PBEsol+DMFT run on Sc2CrAg (P4/mmm) finished: largest long-lived d-shell local moment in the paramagnetic state = 2.791 Bohr magnetons, maximum instantaneous local moment of a d shell = 3.212 Bohr magnetons